Computed values

Formula  Symmetry  Theory  Remark  Magnetic moment per formula unit [μB]
orthorhombic Cd<sub>4</sub>Se<sub>3</sub>S  Pmn2<sub>1</sub>  r2SCAN  -  0.00
orthorhombic CsMgBi  Cmcm  r2SCAN  -  0.00
trigonal HgZn<sub>3</sub>Te<sub>4</sub>  P3m1  r²SCAN+rVV10  -  0.00
PtIn2  Fm-3m  PBE  -  0.00
hexagonal Fe<sub>4</sub>PtNi  P6/mmm  PBEsol+SOC  another spin order may be lower  8.26
Co2Ir5Zn  P-6m2  r2SCAN  the magnetic order is undecided  5.1
orthorhombic indium(II) sulfide  -  vdW-DF-cx  -  0.00
NaCl-type scandium(II) oxide  -  r2SCAN  -  0.00
Mg15Ni16PdO32  I4/mmm  r²SCAN+U  -  0.00
tetragonal Ta<sub>4</sub>FeAs  P4/mcc  r2SCAN  -  0.16
Sc2Zr3CSb3  P63/mcm  r2SCAN  -  0.52
orthorhombic Mg<sub>2</sub>ZrTe<sub>4</sub>  Cmmm  r²SCAN+rVV10  -  0.00